Pb$_2$MgPuO$_8$ (#65) by DFT (r2SCAN) → unit cell volume (Z = 2) 326.4 Å³
Pt$_3$CoAl$_4$ (#146) by PET-OMat-S (machine-learned potential) → unit cell volume (hexagonal axes) 341.1 Å³, number of atoms in the cell 24
Rb$_2$NpSi$_3$O$_9$ (#176) by DFT (r2SCAN) → unit cell volume (Z = 2) 475.2 Å³
Sc$_2$TaNbN$_4$O$_2$ (#38) by MACE-MPA-0+D3(BJ) (machine-learned potential) → unit cell volume 324.2 Å³, number of atoms in the cell 20
LiBe$_2$InTe$_4$ (#82) by r²SCAN+rVV10 → unit cell volume (Z = 2) 428.8 Å³
rock-salt CaSe (#225) by rVV10 → unit cell volume (8 atoms) 211.6 Å³, volume per atom 26.45 Å³
In$_4$Ga$_2$Sb$_5$P (#5) by DFT (r2SCAN) → unit cell volume (Z = 2) 614.0 Å³
CrWO$_3$ (#148) by r²SCAN+U → unit cell volume (hexagonal axes) 322.8 Å³, number of formula units Z 6
Cr2SnBi (P-6m2) by r²SCAN+rVV10 → unit cell volume (4 atoms) 87.68 Å³, volume per atom 21.92 Å³
orthorhombic RuTe$_2$ by r²SCAN+rVV10 → unit cell volume (Z = 2) 137.2 Å³
Mg$_2$TiSn$_3$O$_{10}$ (#8) by SevenNet-l3i5 (machine-learned potential) → unit cell volume (32 atoms) 418.4 Å³, volume per atom 13.07 Å³
InGa5AsP5 (P3m1) by DFT (PBEsol) → unit cell volume (Z = 1) 255.9 Å³
MnNb3Se8 (P63/mmc) by r²SCAN+rVV10 → unit cell volume 522.5 Å³, number of formula units Z 2
NbRh$_3$Ga$_2$ (#123) by hybrid DFT (HSE06) → unit cell volume 84.52 Å³, number of atoms in the cell 6
Fe$_3$Ir$_4$ (#12) by DFT (r2SCAN) → unit cell volume (14 atoms) 187.5 Å³
Mg4Ce2PtNi (Pm) by DFT (PBEsol) → unit cell volume (8 atoms) 169.3 Å³, volume per atom 21.16 Å³
ScBe$_4$C$_2$N (#166) by DFT (r2SCAN) → unit cell volume (hexagonal axes, 24 atoms) 196.1 Å³
Fe$_2$AuGaTe$_4$ (#121) by r²SCAN+rVV10 → unit cell volume (Z = 2) 453.6 Å³
Cu2S (C2/c) by DFT (r2SCAN) → unit cell volume 195.2 Å³, number of atoms in the cell 12, volume per atom 16.27 Å³
Na$_2$Ag$_2$ThS$_4$ (#12) by DFT (r2SCAN) → unit cell volume (18 atoms) 417.1 Å³
C$_3$H$_5$NS$_2$ (#2) by r²SCAN+D3(BJ) → unit cell volume (22 atoms) 240.5 Å³, volume per atom 10.93 Å³
L12 PdPt$_3$ by PET-OMat-S (machine-learned potential) → unit cell volume 61.96 Å³, number of atoms in the cell 4
Rb2ZnCl4 (I4/mmm) by r²SCAN+D3(BJ)-ATM → unit cell volume 389.4 Å³, number of formula units Z 2, volume per atom 27.82 Å³
In$_2$AlSb$_3$ (#119) by DFT (PBE) → unit cell volume (Z = 2) 415.8 Å³, volume per atom 34.65 Å³